Calculated properties

Compound; Space group; Functional; Result
RuTeS; No. 14; r2SCAN+rVV10; "cell volume 227.5 Å³; number of atoms in the cell 12; volume per atom 18.96 Å³"
BaLa₂MnO₆; No. 63; r2SCAN+U; "cell volume 613.2 Å³; number of formula units Z 4"
LuCu4In; F-43m; PET-MAD-S 1.6 (machine-learned potential); "cell volume 356.2 Å³; number of formula units Z 4"
CdSb-type ZnAs; -; DFT (PBE); "cell volume (16 atoms) 320.9 Å³; volume per atom 20.06 Å³"